Simulation summary

At the DFT (r2SCAN) level, AgCuSe4 (space group P2/c) shows a ΔE_hull of 24 meV/atom, a cohesion energy of 2.90 eV atom⁻¹, a DOS at E_F of 0.10 per eV per atom, a Sommerfeld constant without mass enhancement of 1.38 mJ/(mol K²) and a theoretical density of 6.01 g/cc.
According to DFT (r2SCAN), cubic Ni5GaSe8 (space group #216) has a ΔE_hull of 36 meV/atom, a cohesion energy of 3.70 eV atom⁻¹, a DOS at E_F of 0.35 per eV per atom, a Sommerfeld constant without mass enhancement of 11.5 mJ/(mol K²) and a theoretical density of 6.27 g/cc.
According to DFT (r2SCAN), hexagonal SrPdZn (space group #194) has a ΔE_hull of 0.0 meV/atom, a cohesion energy of 3.03 eV atom⁻¹, a DOS at E_F of 0.40 per eV per atom, a Sommerfeld constant without mass enhancement of 2.82 mJ/(mol K²) and a theoretical density of 6.00 g/cc.
At the DFT (r2SCAN) level, WFe5Ir6 (space group Immm) shows a ΔE_hull of 61 meV/atom, a cohesion energy of 6.35 eV atom⁻¹, a DOS at E_F of 0.61 per eV per atom, a Sommerfeld constant without mass enhancement of 17.3 mJ/(mol K²), a theoretical density of 16.46 g/cc and an E_form (SOC) of -0.177 eV atom⁻¹.
At the r²SCAN+rVV10 level, Rb4PaU3Te8 (space group R-3m) shows a ΔE_hull of 9 meV/atom, a cohesion energy of 4.23 eV atom⁻¹, a DOS at E_F of 0.26 per eV per atom, a Sommerfeld constant without mass enhancement of 9.9 mJ/(mol K²), a theoretical density of 6.28 g/cc and an E_form (SOC) of -1.188 eV atom⁻¹.
According to DFT (r2SCAN), tetragonal YRu2Ga2 (space group #139) has a ΔE_hull of 42 meV/atom, a cohesion energy of 4.96 eV atom⁻¹, a DOS at E_F of 0.46 per eV per atom, a Sommerfeld constant without mass enhancement of 5.35 mJ/(mol K²) and a theoretical density of 8.09 g/cc.
At the DFT (r2SCAN) level, monoclinic Li2HgZnF8 (space group #12) shows a ΔE_hull of 35 meV/atom, a cohesion energy of 3.12 eV atom⁻¹, a DOS at E_F of 0.25 per eV per atom, a Sommerfeld constant without mass enhancement of 7.1 mJ/(mol K²), a theoretical density of 5.12 g/cc and an E_form (SOC) of -2.121 eV atom⁻¹.
At the DFT (r2SCAN) level, Zr6Co16Si7 G phase shows a ΔE_hull of 0.0 meV/atom, a cohesion energy of 5.51 eV atom⁻¹, a DOS at E_F of 0.43 per eV per atom, a Sommerfeld constant without mass enhancement of 29.9 mJ/(mol K²) and a theoretical density of 7.61 g/cc.
According to DFT (r2SCAN), tetragonal Zr2MnSi2 (space group #127) has a ΔE_hull of 70 meV/atom, a cohesion energy of 5.57 eV atom⁻¹, a DOS at E_F of 0.55 per eV per atom, a Sommerfeld constant without mass enhancement of 6.45 mJ/(mol K²) and a theoretical density of 5.71 g/cc.
At the DFT (r2SCAN) level, tetragonal LaScCu2 (space group #123) shows a ΔE_hull of 42 meV/atom, a cohesion energy of 4.11 eV atom⁻¹, a DOS at E_F of 0.75 per eV per atom, a Sommerfeld constant without mass enhancement of 7.08 mJ/(mol K²) and a theoretical density of 6.41 g/cc.
At the DFT (r2SCAN) level, ScCu3Si2 (space group Immm) shows a ΔE_hull of 78 meV/atom, a cohesion energy of 4.54 eV atom⁻¹, a DOS at E_F of 0.28 per eV per atom, a Sommerfeld constant without mass enhancement of 3.90 mJ/(mol K²) and a theoretical density of 5.74 g/cc.
According to DFT (r2SCAN), orthorhombic Y3CoSi2 (space group #62) has a ΔE_hull of 13 meV/atom, a cohesion energy of 5.10 eV atom⁻¹, a DOS at E_F of 0.50 per eV per atom, a Sommerfeld constant without mass enhancement of 7.02 mJ/(mol K²) and a theoretical density of 4.83 g/cc.
At the DFT (r2SCAN) level, hexagonal BaLa5In3 (space group #189) shows a ΔE_hull of 25 meV/atom, a cohesion energy of 3.67 eV atom⁻¹, a DOS at E_F of 0.65 per eV per atom, a Sommerfeld constant without mass enhancement of 13.77 mJ/(mol K²) and a theoretical density of 6.34 g/cc.
At the DFT (r2SCAN) level, orthorhombic Co5Al (space group #65) shows a ΔE_hull of 32 meV/atom, a cohesion energy of 4.68 eV atom⁻¹, a DOS at E_F of 0.78 per eV per atom, a Sommerfeld constant without mass enhancement of 11.04 mJ/(mol K²) and a theoretical density of 7.90 g/cc.
Experiment gives Ir3Si4 (Pnma) a density of 11.36 g/cm³ (Rh3Si4 type, powder, X-ray density). According to DFT (r2SCAN), orthorhombic Ir3Si4 (space group #62) has a ΔE_hull of 0.0 meV/atom, a cohesion energy of 6.43 eV atom⁻¹, a DOS at E_F of 0.11 per eV per atom, a Sommerfeld constant without mass enhancement of 1.82 mJ/(mol K²), a theoretical density of 11.27 g/cc and an E_form (SOC) of -0.686 eV atom⁻¹.
At the r²SCAN+U level, rhombohedral Ba4GdMn3O12 (space group #166) shows a ΔE_hull of 15 meV/atom, a DOS at E_F of 0.48 per eV per atom, a Sommerfeld constant without mass enhancement of 22.4 mJ/(mol K²) and a theoretical density of 6.30 g/cc.
At the DFT (r2SCAN) level, Hf2Ru5B2Sb (space group P4/mbm) shows a ΔE_hull of 0.0 meV/atom, a cohesion energy of 6.59 eV atom⁻¹, a DOS at E_F of 0.29 per eV per atom, a Sommerfeld constant without mass enhancement of 6.8 mJ/(mol K²), a theoretical density of 12.15 g/cc and an E_form (SOC) of -0.675 eV atom⁻¹.
In the lab, SnSb2Te4 (R-3m) shows a formation enthalpy of -143.6 kJ/mol (298 K, EMF measurements). In the lab, SnSb2Te4 (trigonal, R-3m) shows a density of 6.493 g/cm³ (calculated from lattice parameters). According to r²SCAN+rVV10, SnSb2Te4 (space group Cmcm) has a ΔE_hull of 57 meV/atom, a cohesion energy of 2.84 eV atom⁻¹, a DOS at E_F of 0.005 per eV per atom, a Sommerfeld constant without mass enhancement of 0.077 mJ/(mol K²), a theoretical density of 6.29 g/cc and an E_form (SOC) of -0.110 eV atom⁻¹.
At the DFT (r2SCAN) level, orthorhombic Pd14CuSi (space group #38) shows a ΔE_hull of 55 meV/atom, a cohesion energy of 4.24 eV atom⁻¹, a DOS at E_F of 1.12 per eV per atom, a Sommerfeld constant without mass enhancement of 42.1 mJ/(mol K²) and a theoretical density of 11.21 g/cc.
According to DFT (r2SCAN), RuZn3 (space group I4/mmm) has a ΔE_hull of 0.0 meV/atom, a cohesion energy of 2.85 eV atom⁻¹, a DOS at E_F of 0.20 per eV per atom, a Sommerfeld constant without mass enhancement of 1.84 mJ/(mol K²) and a theoretical density of 9.14 g/cc.
At the DFT (r2SCAN) level, rhombohedral Sc2HfN2 (space group #166) shows a ΔE_hull of 81 meV/atom, a cohesion energy of 6.48 eV atom⁻¹, a DOS at E_F of 0.37 per eV per atom, a Sommerfeld constant without mass enhancement of 4.35 mJ/(mol K²), a theoretical density of 6.95 g/cc and an E_form (SOC) of -1.676 eV atom⁻¹.
At the DFT (r2SCAN) level, triclinic Au9InBi2 (space group #2) shows a ΔE_hull of 57 meV/atom, a cohesion energy of 3.14 eV atom⁻¹, a DOS at E_F of 0.32 per eV per atom, a Sommerfeld constant without mass enhancement of 9.0 mJ/(mol K²), a theoretical density of 15.42 g/cc and an E_form (SOC) of 0.032 eV atom⁻¹.
At the DFT (r2SCAN) level, Y6Rh2Ag (space group Immm) shows a ΔE_hull of 29 meV/atom, a cohesion energy of 4.77 eV atom⁻¹, a DOS at E_F of 0.95 per eV per atom, a Sommerfeld constant without mass enhancement of 20.25 mJ/(mol K²) and a theoretical density of 6.07 g/cc.
According to DFT (r2SCAN), rhombohedral MgPd4GaAl2 (space group #166) has a ΔE_hull of 29 meV/atom, a cohesion energy of 4.31 eV atom⁻¹, a DOS at E_F of 0.30 per eV per atom, a Sommerfeld constant without mass enhancement of 5.60 mJ/(mol K²) and a theoretical density of 8.17 g/cc.
According to DFT (r2SCAN), triclinic Cu5Ga4 (space group #2) has a ΔE_hull of 96 meV/atom, a cohesion energy of 3.45 eV atom⁻¹, a DOS at E_F of 0.28 per eV per atom, a Sommerfeld constant without mass enhancement of 5.85 mJ/(mol K²) and a theoretical density of 8.41 g/cc.
At the DFT (r2SCAN) level, orthorhombic TaRuZn (space group #63) shows a ΔE_hull of 78 meV/atom, a cohesion energy of 5.53 eV atom⁻¹, a DOS at E_F of 0.36 per eV per atom, a Sommerfeld constant without mass enhancement of 2.52 mJ/(mol K²), a theoretical density of 12.44 g/cc and an E_form (SOC) of -0.289 eV atom⁻¹.
According to DFT (r2SCAN), CaAuZnAl2 (space group Imm2) has a ΔE_hull of 57 meV/atom, a cohesion energy of 3.31 eV atom⁻¹, a DOS at E_F of 0.39 per eV per atom, a Sommerfeld constant without mass enhancement of 4.60 mJ/(mol K²), a theoretical density of 5.94 g/cc and an E_form (SOC) of -0.493 eV atom⁻¹.
According to DFT (r2SCAN), hexagonal Sc2Ru3Al (space group #194) has a ΔE_hull of 77 meV/atom, a cohesion energy of 5.62 eV atom⁻¹, a DOS at E_F of 0.65 per eV per atom, a Sommerfeld constant without mass enhancement of 9.24 mJ/(mol K²) and a theoretical density of 7.10 g/cc.
According to DFT (r2SCAN), orthorhombic CeRuAl (space group #62) has a ΔE_hull of 43 meV/atom, a cohesion energy of 5.23 eV atom⁻¹, a DOS at E_F of 0.88 per eV per atom, a Sommerfeld constant without mass enhancement of 6.21 mJ/(mol K²) and a theoretical density of 7.65 g/cc.
According to DFT (r2SCAN), orthorhombic V6MnGa (space group #38) has a ΔE_hull of 86 meV/atom, a cohesion energy of 4.37 eV atom⁻¹, a DOS at E_F of 0.92 per eV per atom, a Sommerfeld constant without mass enhancement of 17.36 mJ/(mol K²) and a theoretical density of 6.79 g/cc.
At the r²SCAN+U level, orthorhombic Ni2PdNpO8 (space group #65) shows a ΔE_hull of 96 meV/atom, a DOS at E_F of 0.16 per eV per atom, a Sommerfeld constant without mass enhancement of 4.4 mJ/(mol K²), a theoretical density of 7.35 g/cc and a total DOS at the Fermi energy calculated with SOC of 0.17 per eV per atom.
At the DFT (r2SCAN) level, orthorhombic Ta5Zn (space group #65) shows a ΔE_hull of 90 meV/atom, a cohesion energy of 6.84 eV atom⁻¹, a DOS at E_F of 0.97 per eV per atom, a Sommerfeld constant without mass enhancement of 13.74 mJ/(mol K²), a theoretical density of 15.46 g/cc and an E_form (SOC) of 0.033 eV atom⁻¹.